Computed values

YI2 (R3m, #160)
functional: r2SCAN+rVV10
shortest Y–I bond length: 3.10 Å

SrCdP4O12 (P2_1/c, #14)
functional: r2SCAN
shortest P–O bond length: 1.48 Å
shortest Cd–O bond length: 2.26 Å
shortest Sr–O bond length: 2.50 Å

MnOsSb2O6 (P2_1/c, #14)
functional: r2SCAN+U
shortest Os–O bond length: 1.98 Å
shortest Sb–O bond length: 2.02 Å
shortest Mn–O bond length: 2.16 Å

Sc5FeZn4 (P4/mmm, #123)
functional: r2SCAN
shortest Sc–Fe bond length: 2.80 Å
shortest Sc–Zn bond length: 2.87 Å

SrPt3Zn2 (P6/mmm)
functional: r2SCAN
shortest Pt–Zn bond length: 2.57 Å
shortest Sr–Zn bond length: 3.24 Å

Mg2Au8Al (Immm, #71)
functional: r2SCAN
shortest Au–Al bond length: 2.51 Å
shortest Mg–Au bond length: 2.78 Å

Fe2NbIn (P4/mmm)
functional: r2SCAN
shortest Fe–In bond length: 2.71 Å
shortest Fe–Nb bond length: 2.71 Å

Ba2LuUO6 (I4/m, #87)
functional: r2SCAN+U
shortest U–O bond length: 2.16 Å
shortest Lu–O bond length: 2.21 Å
shortest Ba–O bond length: 2.80 Å